DFT-r2SCAN predicts that ordered Cd₀.₂Hg₀.₆Zn₀.₂Se (Imm2, No. 44) has a unit-cell volume (20 atoms) of 560.3 Å³.

r2SCAN+rVV10 gives Li₃Ag (Fm-3m, No. 225) a unit cell volume (Z = 4) of 264.2 Å³.